Calculated properties

- ordered Na2AlScTe1.5Se2.5 (space group Cm): DFT (PBEsol) energy of mixing from Na2AlScTe4 and Na2AlScSe4 in the P2/m structure 23.28 meV/atom